First-principles data

r2SCAN run on Zr5Ge2As [I4/mcm] finished: energy above hull = 52 meV/atom, cohesive energy = 5.80 eV/atom, states at Fermi level = 0.69 per eV per atom, unenhanced Sommerfeld coefficient = 12.96 mJ/(mol K²), density = 7.16 g/cm³
r2SCAN run on ScMg2Cu [I4/mmm] finished: energy above hull = 17 meV/atom, cohesive energy = 2.96 eV/atom, states at Fermi level = 0.70 per eV per atom, unenhanced Sommerfeld coefficient = 6.64 mJ/(mol K²), density = 3.34 g/cm³
r2SCAN run on Ba2PdAu [P4/mmm] finished: energy above hull = 36 meV/atom, cohesive energy = 3.56 eV/atom, states at Fermi level = 0.52 per eV per atom, unenhanced Sommerfeld coefficient = 4.88 mJ/(mol K²), density = 7.94 g/cm³, formation energy with spin-orbit coupling = -0.646 eV/atom
r2SCAN run on Sc3Pd2Au2 [C2/m] finished: energy above hull = 93 meV/atom, cohesive energy = 4.68 eV/atom, states at Fermi level = 0.66 per eV per atom, unenhanced Sommerfeld coefficient = 10.92 mJ/(mol K²), density = 9.74 g/cm³, formation energy with spin-orbit coupling = -0.818 eV/atom
r2SCAN run on AgAu2 [Cmcm] finished: energy above hull = 3 meV/atom, cohesive energy = 3.30 eV/atom, states at Fermi level = 0.25 per eV per atom, unenhanced Sommerfeld coefficient = 1.74 mJ/(mol K²), density = 15.94 g/cm³, formation energy with spin-orbit coupling = -0.060 eV/atom
r2SCAN+rVV10 run on Th3Bi2N2 [C2/m] finished: energy above hull = 0.0 meV/atom, cohesive energy = 6.33 eV/atom, states at Fermi level = 0.03 per eV per atom, unenhanced Sommerfeld coefficient = 0.42 mJ/(mol K²), density = 10.69 g/cm³, formation energy with spin-orbit coupling = -1.511 eV/atom
r2SCAN run on La4ScMg5 [P4/mmm] finished: energy above hull = 28 meV/atom, cohesive energy = 2.92 eV/atom, states at Fermi level = 0.80 per eV per atom, unenhanced Sommerfeld coefficient = 18.8 mJ/(mol K²), density = 4.03 g/cm³
r2SCAN+rVV10 run on Sr2GaSbP [P21/m] finished: energy above hull = 96 meV/atom, cohesive energy = 3.62 eV/atom, states at Fermi level = 0.43 per eV per atom, unenhanced Sommerfeld coefficient = 5.05 mJ/(mol K²), density = 4.42 g/cm³, formation energy with spin-orbit coupling = -0.972 eV/atom